Simulation summary

Q: What does HSE06 give for Nb4WMo (space group P-3m1)?
A: The cell volume V is 101.5 Å³ and the number of formula units Z is 1.

Task: estimate the PBEsol result for the niobium ruthenium arsenide NbRuAs (space group #216).
Answer: cell volume V 205.7 Å³, number of formula units Z 4 and volume per atom 17.14 Å³

Q: What does HSEsol give for the niobium aluminum nitride Nb$_3$AlN (space group #63)?
A: The cell volume V (Z = 4) is 284.4 Å³.

Q: What does r²SCAN+D3(BJ)-ATM give for the cesium beryllium phosphide Cs$_4$BeP$_2$ (space group #166)?
A: The cell volume V (hexagonal axes) is 840.8 Å³ and the number of formula units Z is 3.

Task: estimate the PBEsol result for Cd$_2$SeTe (space group #156).
Answer: cell volume V (4 atoms) 124.3 Å³ and volume per atom 31.08 Å³

Q: What does r2SCAN give for the copper aluminum gallium sulfide Cu$_4$AlGaS$_6$ (space group #8)?
A: The cell volume V is 435.5 Å³, the number of formula units Z is 2 and the volume per atom is 18.15 Å³.

Task: estimate the PET-OMat-S (machine-learned potential) result for In5GaAl2As8 (space group Amm2).
Answer: cell volume V (32 atoms) 871.8 Å³ and volume per atom 27.24 Å³

Q: What does PBEsol give for GaSn$_3$C$_3$N (space group #6)?
A: The cell volume V (8 atoms) is 118.7 Å³ and the volume per atom is 14.84 Å³.